Simulation summary

compound  symmetry  functional  λ at the reflectance dip [nm]  reflectivity at the bottom of the spectral dip [%]
TaNiZn  P-62m  r²SCAN  500  53